DFT results

[r2SCAN] La3In4Si [I4/mcm]: unscreened plasma frequency = 2.20 eV, rms Fermi velocity ⟨v_F²⟩^(1/2) = 2.72 ×10⁵ m/s, ρ0 × λ = 31.5 ×10⁻¹⁶ Ω m², plasma frequency along the direction where it is lowest = 2.19 eV, maximum plasma energy ħω_p = 2.21 eV, ρλ product along the best axis = 31.4 ×10⁻¹⁶ Ω m²
[r2SCAN] Ca7Sb3O2 [I4/mmm]: unscreened free-electron (Drude) plasma energy = 1.97 eV, minimum unscreened plasma energy over polarizations = 0.88 eV, lowest plasmon energy = 8.88 eV, solar absorptivity of the opaque material = 73 %, daylight transmission at 10 nm thickness = 80 %, spectral width of the indefinite-permittivity range = 0.10 eV
[r2SCAN] glassy Zr18.18Al18.18O63.64, point defect H_i, averaged over sites, EF = E_VBM, relative to H2 molecules (remark: the same calculation in HSE06 failed its lab check; a learned potential made the glass): formation energy in charge state +1 = -2.29 eV, formation energy in charge state 0 = 1.39 eV, formation energy in charge state -1 = 3.47 eV
[optPBE-vdW] Si3CGe2 [I-4m2]: mean density of states in a window of roughly ±0.2 eV centred on EF = 0.052 states/eV per atom
[r2SCAN] BaSr2In6O12 [P-6]: K/G = 2.21, P-wave velocity VP = 5.75 km s⁻¹, shear wave velocity = 3.06 km s⁻¹, average sound velocity = 3.41 km s⁻¹, Debye temperature TD = 425 K, amorphous limit of the lattice thermal conductivity = 1.2 W/(m·K)
[r²SCAN+rVV10] C7H9LiO9S [P-1]: energy separation between the two highest valence bands = 0.37 eV
[DD-RSH-CAM] Be5Te3Se2 [I-4m2], point defect H_i: transition level ε(+/−) measured from the VBM = 1.11 eV, transition level ε(+/−) measured down from the CBM = 1.85 eV
[HSE06] triclinic La2W2O9, vanadium dopant on a tungsten site, site multiplicity 2, Wyckoff letter i, coordinates 0.34, 0.35, 0.8: transition level ε(+/−) measured from the VBM = 1.63 eV, transition level ε(+/−) measured down from the CBM = 2.86 eV, transition level ε(−/2−) measured from the VBM = 3.21 eV, transition level ε(−/2−) measured down from the CBM = 1.28 eV
[PBEsol] ZrNi5B2 [Immm]: E_form = -0.51 eV per atom
[r2SCAN] YZrSi [P4/nmm]: bulk modulus −V(∂P/∂V) = 86.5 GPa
[r2SCAN] Li2RhIn [F-43m], same cell size and shape as Li2AgIn: room-temperature resistivity = 11.1 μΩ·cm
[r²SCAN+rVV10] Fm-3m Pd(111) on P-3m1 Sb2Te(0001): ideal work of separation (W_sep) = 2.21 J m-2, shortest nearest-neighbor distance across the interface = 2.46 Å, contact potential difference Φ(Pd) − Φ(Sb2Te) = 0.904 eV
[r²SCAN with HSE06 band edges] thortveitite-type indium disilicate, point defect In_Si: N_unpaired (q = +1) = 0.00, N_unpaired (q = 0) = 1, N_unpaired (q = -1) = 0.00
[r2SCAN] Sn6TaOF15 [Cc]: energy above hull (E_hull) = 0.0 meV per atom, E_coh per atom = 4.52 eV per atom, theoretical density = 4.83 g/cm3, formation energy E_f calculated with spin–orbit coupling (SOC) = -2.620 eV per atom
[r²SCAN with HSE06 band edges] Y3CuO6 [P-1], point defect C_O, site multiplicity 2, Wyckoff letter i, coordinates 0.15, 0.29, 0.39 (remark: further charges may be stable): transition level ε(4+/+) measured from the VBM = 1.76 eV
[r²SCAN+U] PmCrWO6 [P-31c]: in-plane (ab) hole effective mass = 7.8 m0, effective hole mass along the crystallographic c axis = 4.0 m0
[r2SCAN] Ag2SiS3 [P21/c]: rate of change of the top mode's frequency with pressure = 6.0 cm-1/GPa, Grüneisen constant of the highest-frequency vibration = 0.42, lowest Grüneisen parameter among modes from 50 cm-1 upward = -0.21, B = 41 GPa
[r2SCAN] RbInS2 [I-4m2]: lowest zone-centre optic mode frequency (negative when imaginary) = 66.10 cm^-1, κl,avg (300 K) = 2.731 W/(m·K), κ_lat ⊥ c at 300 K = 3.355 W/(m·K), c-axis lattice thermal conductivity at 300 K = 1.484 W/(m·K), average lattice thermal conductivity of the isotopically pure crystal at 300 K = 2.750 W/(m·K)
[r2SCAN] Sc6Ir5Al [Immm]: reflectance (λ = 450 nm) = 33 %, reflectance (λ = 550 nm) = 45 %, reflectance (λ = 633 nm) = 59 %, reflectance (λ = 650 nm) = 61 %
[r2SCAN] Hf2V3Ir [R-3m]: total e–ph coupling constant = 0.16, relative contribution of the three lowest phonon branches to λ = 13 %, Tc = 0.00 K, Tc (anisotropic) = 0.00 K, electronic specific heat coefficient γ including electron-phonon enhancement = 6.3 mJ/(K² mol of formula units), total DOS at the Fermi level (both spins) = 0.38 per eV per atom
[r2SCAN] Ni2Ge on β-Ga2O3(100): energy per unit interface area = 1.83 J m-2
[r2SCAN] AgBiOTe [P4/nmm]: electron effective mass mn* (density of states) = 0.38 m0, NC (300 K) = 5.9e+18 per cm³, ΔE to next CB = 0.17 eV, hole effective mass mh* = 0.43 m0, m*_DOS,h = 1.9 m0, effective density of states in the valence band at 300 K = 6.6e+19 per cm³
[GW (G₀W₀@HSE06)] CuSi2P3 [Imm2]: QP renormalization factor Z_VBM = 0.77, quasiparticle weight at the conduction band minimum = 0.80
[r2SCAN] TiNiAu [I4mm]: E_form = -0.47 eV per atom
[r2SCAN] TaPdCu4 [F-43m]: nearest-neighbour Cu–Cu distance = 2.38 Å, nearest-neighbour Pd–Cu distance = 2.80 Å, nearest-neighbour Ta–Cu distance = 2.80 Å
[r²SCAN with HSE06 band edges] Mg2TaN3 [C2/m], point defect Ti_Ta, in the growth limit that most favours this defect: defect formation energy ΔHD,q (q = 0, EF = EV) = 1.40 eV, defect formation energy ΔHD,q (q = -1, EF = EV) = 1.41 eV
[r2SCAN] Ca2Sc4Sb3O2 [I4/mmm]: mean Bader charge on calcium atoms = 1.41 e, mean Bader charge on scandium atoms = 1.53 e, mean Bader charge on antimony atoms = -1.98 e, mean Bader charge on oxygen atoms = -1.50 e
[r2SCAN] Cu2AuAsSe4 [I-42m] (remark: may be too low, without LO-TO splitting): highest lattice vibrational frequency = 233 cm^-1
[r2SCAN] BaCa2LaPd [P4/mmm]: spectral width of the indefinite-permittivity range = 0.00 eV, interband ε2 averaged over 800–2500 nm = 28
[r2SCAN] Sc6AlTe2 [P-62m]: net spin magnetic moment including spin–orbit interaction = 1.38 μB per formula unit
[r²SCAN shifted to the HSE06 gap] BaO3 [Aea2]: direct absorption edge (α = 1 μm⁻¹) = 4.98 eV, calculated absorption edge offset above Eg = 0.49 eV, direct absorption edge (α = 10 μm⁻¹) = 5.40 eV, direct absorption coefficient at 589 nm = 0.00 per μm, ideal solar cell efficiency η (thickness L = 0.5 μm, direct absorption) = 0.0 %
[r²SCAN+rVV10] Mn3CrS8 [R-3m]: net magnetic moment μ = 0.00 Bohr magnetons per atom